Computed values

We ran r2SCAN, harmonic on GdLa₂O₃ (Immm, #71) and found that its ratio of the lowest phonon gap's upper edge to its lower (1 if there is no gap) by r2SCAN is 1.35, its zero-point energy by r2SCAN is 39.6 meV per atom, its vibrational entropy at 298 K by r2SCAN is 176.4 J/(mol K) and its harmonic heat capacity per volume at 298 K by r2SCAN is 2.303 MJ/(m³·K).